{"formula": "inverse spinel MgCo2O4", "sg": "Imma, #74", "xc": "r²SCAN", "unit-cell volume [Å³]": 270.8, "number of atoms in the cell": 28, "volume per atom [Å³]": 9.670}
{"formula": "Sc2Nb2Fe2SiGe3", "sg": "Cm, #8", "xc": "r²SCAN", "unit-cell volume [Å³]": 316.1, "number of formula units Z": 2, "volume per atom [Å³]": 15.80}
{"formula": "Pa2NHSe2", "sg": "Ibam", "xc": "r²SCAN", "volume of the conventional unit cell (Z = 4) [Å³]": 432.0, "volume per atom [Å³]": 18.00}
{"formula": "LaTaNi2Si2", "sg": "P-6m2", "xc": "r²SCAN", "unit-cell volume (Z = 1) [Å³]": 101.0, "volume per atom [Å³]": 16.84}
{"formula": "AgCuFe2Te4", "sg": "I-4, #82", "xc": "r2SCAN+rVV10", "unit-cell volume [Å³]": 437.6, "number of formula units Z": 2}
{"formula": "Ni2In", "sg": "Fd-3m, #227", "xc": "r2SCAN+rVV10", "cell volume V (Z = 8) [Å³]": 321.6}
{"formula": "CaSb2", "sg": "P21/m, #11", "xc": "r2SCAN+rVV10", "volume of the conventional unit cell (6 atoms) [Å³]": 172.1}
{"formula": "Nb2TiRe", "sg": "P2/m", "xc": "GGA-PBEsol", "volume of the conventional unit cell (4 atoms) [Å³]": 64.75, "volume per atom [Å³]": 16.19}
{"formula": "wurtzite InSb", "sg": "P63mc", "xc": "PBE+D3", "volume of the unit cell [Å³]": 140.6, "number of atoms in the cell": 4}
{"formula": "LaScO3", "sg": "P3m1, #156", "xc": "PET-OMat-S (machine-learned potential)", "conventional cell volume (Z = 1) [Å³]": 70.92}
{"formula": "BaAgCuBi2", "sg": "P4/nmm, #129", "xc": "HSE12", "volume of the conventional unit cell [Å³]": 274.0, "number of formula units Z": 2}
{"formula": "Ti7TaN8", "sg": "Fm-3m, #225", "xc": "r²SCAN", "volume of the unit cell [Å³]": 617.0, "number of formula units Z": 4}
{"formula": "Sc2Ga", "sg": "I4/mmm, #139", "xc": "HSE", "unit cell volume [Å³]": 125.7, "number of formula units Z": 2}
{"formula": "CdZn3Se3Te", "sg": "Pmm2, #25", "xc": "GGA-PBE", "volume of the conventional unit cell [Å³]": 212.2, "number of formula units Z": 1}
{"formula": "ReSSe", "sg": "Pm, #6", "xc": "rev-vdW-DF2", "unit cell volume [Å³]": 230.9, "number of atoms in the cell": 12}
{"formula": "ZrNiAuAl", "sg": "P-6m2, #187", "xc": "SevenNet-0 (machine-learned potential)", "cell volume (Z = 2) [Å³]": 135.2, "volume per atom [Å³]": 16.89}
{"formula": "RbClF6", "sg": "R-3m, #166", "xc": "LDA", "conventional cell volume (hexagonal axes, Z = 3) [Å³]": 343.0}
{"formula": "ordered HgS0.5Te0.5", "sg": "P3m1, #156", "xc": "SevenNet-0 (machine-learned potential)", "unit cell volume [Å³]": 128.1, "number of atoms in the cell": 4}
{"formula": "SiPH6I", "sg": "Pmn21, #31", "xc": "r2SCAN+D4", "unit-cell volume (Z = 2) [Å³]": 328.3}
{"formula": "KNaCdTe2", "sg": "I-4m2, #119", "xc": "WC", "cell volume [Å³]": 326.8, "number of formula units Z": 2}
{"formula": "scheelite-type PbMoO4", "xc": "GGA-PBE", "unit-cell volume (Z = 4) [Å³]": 377.3, "volume per atom [Å³]": 15.72}
{"formula": "Hg2SSe", "sg": "Amm2, #38", "xc": "rev-vdW-DF2", "conventional cell volume [Å³]": 189.5, "number of formula units Z": 2}
{"formula": "L12 Pd3Fe", "xc": "GGA-PBEsol", "cell volume (Z = 1) [Å³]": 55.98}
{"formula": "Cd4TeSe3", "sg": "P-43m", "xc": "GGA-PBEsol", "cell volume [Å³]": 237.5, "number of formula units Z": 1}